Simulation summary

1. hexagonal Nb4SiC2P (space group P-6m2, No. 187): r2SCAN meta-GGA unit cell volume 110.4 Å³, number of formula units Z 1, volume per atom 13.80 Å³